First-principles data

[r2SCAN+rVV10] C12H8MnN2O4 [C2/c, no. 15]: elastic shear modulus = 7.8 GPa, modulus of elasticity = 21.1 GPa, Poisson's coefficient ν = 0.36, D_calc = 1.91 g/cc, bulk modulus = 16.6 GPa, elastic anisotropy (universal index) = 32
[r2SCAN meta-GGA] lanthanum gold silicide (La2AuSi2) [C2/m, no. 12] (remark: metallic, and in good metals electrons carry most of the heat): B/G = 1.76, longitudinal speed of sound = 4.33 km/s, transverse elastic wave velocity v_t = 2.46 km/s, average acoustic velocity = 2.73 km/s, Θ_D = 281 K, minimum lattice contribution to the thermal conductivity = 0.61 W m⁻¹ K⁻¹
[r2SCAN meta-GGA] MgTi2 intermetallic [I4/mmm, no. 139]: bulk modulus = 78 GPa
[r2SCAN meta-GGA] NaBrO2 [P21/c]: energy above hull (E_hull) = 331 meV atom⁻¹, crystal binding energy relative to isolated atoms = 2.61 eV atom⁻¹, D_calc = 3.31 g/cc
[r2SCAN meta-GGA] titanium rhodium silicide (TiRhSi) [Pnma, no. 62]: total magnetic moment per atom = 0.00 μB/atom
[r2SCAN with HSE06 band edges] BaSr2AlO4F [I4/mcm], interstitial H, in the growth that favours it most: formation energy with the Fermi level at midgap = 1.21 eV
[DFT (PBEsol)] calcium bismuth iodide (Ca2BiI) [R-3m, no. 166] (remark: doubtful): mean high-frequency relative permittivity = 7.908, zero-frequency electronic refractive index (directional average) = 2.812
[HSE06 hybrid DFT] strontium magnesium tin nitride (SrMg3SnN4) [Cm, no. 8]: smallest first-neighbour distance of strontium = 2.716 Å, maximum distance from Sr to its first-shell neighbors = 2.716 Å
[DFT (PBEsol)] TlSbF6 [C2/m, no. 12], +1% (001) biaxial strain, out-of-plane dimension fixed: lowest zone-centre optic mode frequency (negative when imaginary) = 25.87 cm^-1, mean high-frequency relative permittivity = 2.229, zero-frequency electronic refractive index (directional average) = 1.493
[r2SCAN meta-GGA] gadolinium bismuth oxide (GdBiO3) [P21/m, no. 11]: maximum local magnetic moment = 6.85 μ_B, volume magnetization μ_0M = 0.00 T, energy of the lowest non-ferromagnetic order relative to the ferromagnetic state = -3 meV per magnetic atom
[DFT (PBEsol)] La4CoAg2 intermetallic [C2/m, no. 12], under 6 GPa: mean density of states in a window of roughly ±0.2 eV centred on E_F = 0.933 states/eV per atom
[MACE-MPA-0 (machine-learned potential)] V2MoCr intermetallic [Fm-3m, no. 225], +1.5% strain along [110], no Poisson relaxation: lowest zone-centre optic mode frequency (negative when imaginary) = 233.4 cm^-1
[HSE06 + SOC] epsilon-VO(PO4) [Cc, no. 9], p-type carriers: Seebeck coefficient α for a doping density of 1e+18/cm³ at 600 K = 786 μV/K, Seebeck coefficient α for a doping density of 1e+19/cm³ at 600 K = 588 μV/K, Seebeck coefficient α for a doping density of 1e+20/cm³ at 600 K = 390 μV/K, Seebeck coefficient α for a doping density of 1e+21/cm³ at 600 K = 193 μV/K
[r2SCAN meta-GGA] B2NP [I-42d, no. 122]: a-axis lattice constant = 4.115 Å, lattice parameter c = 8.123 Å, D_calc = 3.216 g/cc, mean distance to the closest neighbouring atom = 1.715 Å, smallest first-neighbour distance of nitrogen = 1.644 Å, maximum distance from N to its first-shell neighbors = 1.644 Å
[r2SCAN meta-GGA] YTi2Rh4Al intermetallic [R-3m, no. 166]: unscreened free-electron (Drude) plasma energy = 3.68 eV, smallest eigenvalue of the unscreened plasma frequency tensor = 3.07 eV, lowest plasmon energy = 14.25 eV, solar-weighted absorptance of an optically thick sample = 45 %, luminous transmittance of a 10 nm thick film = 24 %, spectral extent of optical hyperbolicity = 0.00 eV
[r2SCAN meta-GGA] Ba2Mo15Se19 [R-3c]: orbital-resolved DOS at E_F for Ba 5d (eV⁻¹ per Ba atom) = 0.082, orbital-resolved DOS at E_F for Mo 4d (eV⁻¹ per Mo atom) = 0.79, orbital-resolved DOS at E_F for Se 4p (eV⁻¹ per Se atom) = 0.33